Computed values

[r2SCAN] non-crystalline Co41Al20Fe15B24 (remark: a learned potential made the glass): phonon contribution to the entropy at 300 K = 2.71 k_B per atom, vibrational zero-point energy = 55.5 meV per atom